Calculated properties

At the DFT (LDA) level, ScTaO₄ [I4̄m2, tetragonal] shows a cell volume V of 153.9 Å³ and a number of atoms in the cell of 12.

At the WC level, Pb₃SnSe₄ [Pmm2, orthorhombic] shows a cell volume V of 228.1 Å³, a number of formula units Z of 1 and a volume per atom of 28.51 Å³.

At the DFT-r2SCAN level, CsHO [Cmc2₁, orthorhombic] shows a cell volume V of 222.4 Å³ and a number of atoms in the cell of 12.

At the r2SCAN+rVV10 level, TcGa₃₁Sn₈Sb₁₆Te₇I [Cm, monoclinic] shows a cell volume V (Z = 2) of 3712 Å³ and a volume per atom of 29.00 Å³.

At the PET-OMat-S (machine-learned potential) level, PdAuIn [Imma, orthorhombic] shows a cell volume V of 257.4 Å³ and a number of atoms in the cell of 12.

At the DFT-r2SCAN level, YFe₁₀Si₂ [Immm, orthorhombic] shows a cell volume V (Z = 2) of 336.4 Å³.

At the MACE-MPA-0 (machine-learned potential) level, Pb₂TiSnO₆ [Amm2, orthorhombic] shows a cell volume V of 275.1 Å³ and a number of formula units Z of 2.

At the DFT-r2SCAN level, Ra7CaMn4Fe4O24 [R3m] shows a cell volume V (hexagonal axes, 120 atoms) of 1571 Å³.

At the DFT-PBEsol level, BaRu2Ge2 [Fddd] shows a cell volume V of 841.2 Å³ and a number of atoms in the cell of 40.

According to MACE-MPA-0 (machine-learned potential), Mn₃CuFe₆Al₆ [C2, monoclinic] has a cell volume V (Z = 2) of 381.3 Å³.

At the DFT-r2SCAN level, Al2STeSe [Cc] shows a cell volume V of 539.2 Å³ and a number of formula units Z of 4.

At the DFT-PBE level, Sb2O5 [I4/mmm] shows a cell volume V of 263.2 Å³ and a number of atoms in the cell of 14.

At the vdW-DF2 level, Sc₅PdGa₄ [P4/mmm, tetragonal] shows a cell volume V of 199.1 Å³ and a number of atoms in the cell of 10.

According to DFT-PBEsol, Ir₃Si [I4/mcm, tetragonal] has a cell volume V of 217.3 Å³ and a number of formula units Z of 4.

At the DFT-r2SCAN level, VGe₂ [I4/mmm, tetragonal] shows a cell volume V (Z = 2) of 86.81 Å³.

According to optB88-vdW, KB₂BiO₆ [R3̄, rhombohedral] has a cell volume V (hexagonal axes) of 414.9 Å³, a number of atoms in the cell of 30 and a volume per atom of 13.83 Å³.

According to PET-OMat-S (machine-learned potential), Mo₅Cr₃ [P4/mmm, tetragonal] has a cell volume V of 114.1 Å³ and a number of formula units Z of 1.

According to MACE-MPA-0 (machine-learned potential), Li5Si [P-62m] has a cell volume V (Z = 1) of 95.88 Å³ and a volume per atom of 15.98 Å³.

According to DFT-r2SCAN, Y₂MgNi₂ [P4/mbm, tetragonal] has a cell volume V (10 atoms) of 202.0 Å³.

At the DFT-r2SCAN level, BaCrSe₂ [Cmcm, orthorhombic] shows a cell volume V (16 atoms) of 462.4 Å³.

According to r2SCAN+rVV10, BaBr4 [P-1] has a cell volume V (10 atoms) of 328.3 Å³ and a volume per atom of 32.83 Å³.

According to r2SCAN+rVV10, La₂IrAu [Fm3̄m, cubic] has a cell volume V (16 atoms) of 389.6 Å³.

According to rVV10, defect chalcopyrite ZnIn₂Te₄ has a cell volume V (14 atoms) of 489.9 Å³.

At the PET-OMat-S+D3(BJ) (machine-learned potential) level, In₂Ga₂P₃As [Cmm2, orthorhombic] shows a cell volume V of 375.3 Å³, a number of formula units Z of 2 and a volume per atom of 23.46 Å³.